DFT results

| Crystal | Space group | Method | Remark | Cs2AgTlF6–Cs2AgTlCl6 mixing energy (Fm-3m endmembers as reference) [meV/atom] |
|---|---|---|---|---|
| Cs2AgTlCl5F | I4mm, #107 | r2SCAN+SOC | doubtful: the cell and its end members may not have kept one structure | 17.79 |